Within r2SCAN+rVV10, Ca3YLu2Ni6 [Cmmm] (with the lattice vectors of Ca3YLu2Rh6) is found to have an electronic density of states near the Fermi level (within about 0.4 eV) of 0.586 states/eV per atom. CaNiGa6 [P4/mmm] was studied in r2SCAN+SOC, where its electronic density of states near the Fermi level (within about 0.4 eV) equals 0.259 states/eV per atom. A15 Nb3Sb was studied in PBEsol, where its electronic density of states near the Fermi level (within about 0.4 eV) equals 0.742 states/eV per atom, its G_H equals 90.88 GPa, its VRH Young's modulus equals 234.9 GPa, its single-crystal elastic constant C11 equals 340.5 GPa, its single-crystal elastic constant C12 equals 112.7 GPa and its single-crystal elastic constant C44 equals 78.11 GPa. The neutral Yb vacancy (VYb) in LiYbW2O8 [P2/c] (cell size N_atoms = 48) was studied in PBEsol (remark: doubtful), where its electronic density of states near the Fermi level (within about 0.4 eV) equals 1.232 states/eV per atom. Within SCAN+rVV10, In4AsSb3 [P-1] is found to have an electronic density of states near the Fermi level (within about 0.4 eV) of 0.526 states/eV per atom. Within HSEsol, Sc2IrO6 [P4_2/mnm] (remark: doubtful: the run may have ended in a false, metastable or unconverged electronic or spin state) is found to have an electronic density of states near the Fermi level (within about 0.4 eV) of 0.267 states/eV per atom. Within HSE06, Hf2TiMnAl3 [P6mm] (remark: doubtful) is found to have an electronic density of states near the Fermi level (within about 0.4 eV) of 0.342 states/eV per atom, a near-E_F spin polarization of 40.61 % and a maximum local spin moment of 3.861 μ_B. Within PBEsol, CoPtZn2 [P4/mmm] is found to have an electronic density of states near the Fermi level (within about 0.4 eV) of 0.780 states/eV per atom, a near-E_F spin polarization of -59.07 % and a maximum local spin moment of 0.960 μ_B.